Computed values

tetragonal NbFePt6 (P4/mmm) | r²SCAN | energy above hull 0.0 meV/atom | cohesive energy 6.16 eV/atom | states at Fermi level 0.49 per eV per atom | unenhanced Sommerfeld coefficient 9.28 mJ/(mol K²) | density 18.04 g/cm³ | formation energy with spin-orbit coupling -0.492 eV/atom
rhombohedral Na4OsH6 (R-3c) | r²SCAN | isochoric heat capacity (50 K) 42 J/(mol K) | isochoric heat capacity (100 K) 86 J/(mol K) | isochoric heat capacity (200 K) 130 J/(mol K) | isochoric heat capacity (298 K) 162 J/(mol K) | isochoric heat capacity (600 K) 218 J/(mol K) | isochoric heat capacity (1000 K) 248 J/(mol K)
monoclinic Tl3In3Se2S4 (C2/m) | r2SCAN, harmonic, at constant volume | harmonic heat capacity at 298 K by r2SCAN 287 J/(mol K)
fcc Sr | GGA-PBEsol | mean linear thermal expansion coefficient at 300 K 21.34 10⁻⁶/K | mean Grüneisen parameter at 300 K 1.010 | heat capacity at constant pressure at 300 K 25.15 J/(mol K) | entropy at 298.15 K 52.68 J/(mol K); vs expt.: linear thermal expansion coefficient = 23 10⁻⁶/K (fcc, 293 K), Grüneisen parameter = 1.1 (fcc, 293 K), heat capacity = 26.4 J/(mol K) (fcc), standard entropy = 54.4 J/(mol K) (298 K)
Mg2Ni2RhO6 (C2/m) | r2SCAN+U | energy above hull 88 meV/atom | states at Fermi level 0.42 per eV per atom | unenhanced Sommerfeld coefficient 10.9 mJ/(mol K²) | density 5.51 g/cm³
tetragonal Cu3AlS4 (I-42m), +1.5% strain applied along the [001] axis | PBEsol+DMFT | electronic heat capacity coefficient γ 14.776 mJ/(mol K²)
Ba6MgIn2 (C2/m) | r²SCAN | energy above hull 41 meV/atom | cohesive energy 2.37 eV/atom | states at Fermi level 0.44 per eV per atom | unenhanced Sommerfeld coefficient 9.36 mJ/(mol K²) | density 4.11 g/cm³
orthorhombic BaMgZnS3 (Pmn21) | a learned potential, harmonic, at constant volume, without any electrons' part, on a structure that the potential relaxed and DFT didn't | harmonic heat capacity at 298 K by a learned potential 136.8 J/(mol K)
monoclinic VSF3 (P21/c) | r2SCAN+U | vibrational entropy (50 K) 11.0 J/(mol K) | vibrational entropy (100 K) 36.5 J/(mol K) | vibrational entropy (200 K) 86.0 J/(mol K) | vibrational entropy (298 K) 125.0 J/(mol K) | vibrational entropy (600 K) 203.5 J/(mol K) | vibrational entropy (1000 K) 265.5 J/(mol K)
cubic Na3Li3Fe3P4O16 (I213) | a learned potential, harmonic, at constant volume, without any electrons' part, on a structure that the potential relaxed and DFT didn't | harmonic heat capacity at 298 K by a learned potential 502 J/(mol K)
Sc2ZnSi2 (C2/m) | r²SCAN | energy above hull 40 meV/atom | cohesive energy 4.44 eV/atom | states at Fermi level 0.50 per eV per atom | unenhanced Sommerfeld coefficient 5.85 mJ/(mol K²) | density 4.10 g/cm³
monoclinic Sc6Ge (C2/m) | PET-OMat, harmonic, at constant volume, on a structure that the potential relaxed and DFT didn't | harmonic heat capacity at 298 K by a learned potential 165.9 J/(mol K)
hexagonal CdO (P63mc) | r²SCAN | isochoric heat capacity (50 K) 14.0 J/(mol K) | isochoric heat capacity (100 K) 23.2 J/(mol K) | isochoric heat capacity (200 K) 36.4 J/(mol K) | isochoric heat capacity (298 K) 42.6 J/(mol K) | isochoric heat capacity (600 K) 47.8 J/(mol K) | isochoric heat capacity (1000 K) 49.2 J/(mol K); vs expt.: CdO (Fm-3m): heat capacity = 43.43 J/(mol K)
Sc3FeO (Pm-3m), -1.5% biaxial strain in the (111) plane, other dimensions held | PBEsol+DMFT | electronic heat capacity coefficient γ 61.40 mJ/(mol K²)
RbPbMoO5 (C2/c) | r²SCAN | energy above hull 79 meV/atom | cohesive energy 4.76 eV/atom | states at Fermi level 0.06 per eV per atom | unenhanced Sommerfeld coefficient 1.20 mJ/(mol K²) | density 5.16 g/cm³ | formation energy with spin-orbit coupling -1.800 eV/atom
tetragonal Sc4FeRu (P4/mmm) | r²SCAN | energy above hull 61 meV/atom | cohesive energy 4.75 eV/atom | states at Fermi level 0.58 per eV per atom | unenhanced Sommerfeld coefficient 8.16 mJ/(mol K²) | density 4.76 g/cm³